DFT results

[r2SCAN+rVV10] Sr2(ClO4)4·5H2O [#5]: energy of formation = -0.89 eV per atom
[optB86b-vdW] LiCaAs [Pnma]: energy of formation = -1.13 eV per atom
[r2SCAN meta-GGA] magnesium thioaluminate [#122]: energy of formation = -1.04 eV per atom
[PBE+D3(BJ)] ZrSnS2Se2 [P2/m], sheet, 1 layer: energy of formation = -0.85 eV per atom
[DFT-LDA] RbTi2SbO6 [#38]: energy of formation = -2.73 eV per atom
[r2SCAN+rVV10] RbVHSe [#123]: energy of formation = -0.81 eV per atom
[r2SCAN meta-GGA] CeP2O7 [#29]: energy of formation = -2.79 eV per atom
[r2SCAN meta-GGA] V3Cr2OsSi2 [#5]: energy of formation = -0.45 eV per atom